Task: estimate the Boltzmann equation in the hybrid HSE06 result for CuZn2InSe4 (I-42m).
Answer: share of the lattice thermal conductivity that is tunnelling between modes at 300 K by the Boltzmann equation in HSE06 1.88 %, ratio of the best direction's lattice thermal conductivity to the worst's at 300 K by the Boltzmann equation in HSE06 1.04, lattice thermal conductivity in its worst direction at 300 K by the Boltzmann equation in HSE06 7.77 W/(m K), mean width of the phonons, as a share of their frequency, at 300 K by the Boltzmann equation in HSE06 1.70 % and mean lattice thermal conductivity in HSE06 at 300 K 7.87 W/(m K)

Q: What does r2SCAN give for orthorhombic InTi5 (Cmmm, #65)?
A: The resistivity times mean free path along worst axis is 39.8 ×10⁻¹⁶ Ω m².

Q: What does PBEsol give for rhombohedral AlCo4Hf3 (R-3m, #166)?
A: The bulk modulus is 172 GPa.

Task: estimate the HSE06 result for tetragonal Ti2YLaO5S2 (I4mm, #107).
Answer: calculated band gap 1.93 eV

Task: estimate the r2SCAN+rVV10 result for tetragonal KRb2SbS4 (I-42m, #121).
Answer: nearest neighbours (Sb–S) 2.36 Å, nearest neighbours (K–S) 3.12 Å and nearest neighbours (Rb–S) 3.26 Å

Task: estimate the r2SCAN with HSE06 band edges result for a H interstitial defect in half-Heusler AlLiGe.
Answer: transition level above valence band (+1/-1) 0.18 eV and transition level below conduction band (+1/-1) 0.24 eV

Task: estimate the r2SCAN+rVV10 result for a (0 0 1)-oriented surface of tetragonal LaSbTe (P4/nmm, #129) (terminated by Te over La).
Answer: surface energy 0.48 J/m2

Q: What does r2SCAN+rVV10 give for OsCl3F (Pmma)?
A: The electron mass (along a) is 2.6 m_e, the electron mass (along c) is 3.9 m_e and the electron mass (along b) is 4.6 m_e.